First-principles data

[DFT-r2SCAN] Pt9Mg2Ge (P4/mmm, No. 123): ε_2^inter(3 eV) = 17, ε_2^inter(5 eV) = 6.4